Computed values

Task: estimate the r²SCAN result for ZnSiN2 (R3m).
Answer: cell volume (hexagonal axes) 125.8 Å³ and number of atoms in the cell 12

Q: What does PBEsol give for PdMn2B (Cmcm) (remark: not the ground state)?
A: The cell volume (Z = 4) is 165.7 Å³.

Q: What does r2SCAN+rVV10 give for LaPt2B (P6_222)?
A: The cell volume (12 atoms) is 210.1 Å³.

Q: What does r²SCAN give for Cu9Se8 (R3m)?
A: The cell volume (hexagonal axes) is 995.5 Å³ and the number of atoms in the cell is 51.

Task: estimate the r²SCAN result for Fe4IrCoSi2 (P-4m2).
Answer: cell volume 92.05 Å³ and number of atoms in the cell 8

Q: What does PBE give for Ba3Cd2As4 (C2/m)?
A: The cell volume (18 atoms) is 553.0 Å³.

Q: What does r²SCAN give for Y8AsP3Sb4 (I4/mmm)?
A: The cell volume (32 atoms) is 856.1 Å³.

Task: estimate the PBE result for In2GaAl2P5 (Cm).
Answer: cell volume (20 atoms) 458.2 Å³

Q: What does SCAN give for VW (Fd-3m)?
A: The cell volume (16 atoms) is 229.9 Å³ and the volume per atom is 14.37 Å³.

Task: estimate the MACE-MPA-0 (machine-learned potential) result for TiNbSi2 (Immm).
Answer: cell volume (Z = 2) 121.5 Å³ and volume per atom 15.19 Å³

Task: estimate the PBEsol result for RuPt2NiSi4 (Pm).
Answer: cell volume (8 atoms) 110.3 Å³

Q: What does r²SCAN give for Hf2GeSiO8 (C2/m)?
A: The cell volume is 251.5 Å³ and the number of formula units Z is 2.

Q: What does SevenNet-l3i5 (machine-learned potential) give for MnRhCoAl (F-43m)?
A: The cell volume (Z = 4) is 206.7 Å³ and the volume per atom is 12.92 Å³.

Task: estimate the r²SCAN result for Ag2CuAsO4 (P1).
Answer: cell volume 107.8 Å³ and number of formula units Z 1

Q: What does r2SCAN+rVV10 give for Ta5Se2 (I4/mmm)?
A: The cell volume is 262.9 Å³ and the number of formula units Z is 2.

Q: What does r2SCAN+rVV10 give for BaGa2PbO6 (R-3)?
A: The cell volume (hexagonal axes, Z = 3) is 462.9 Å³.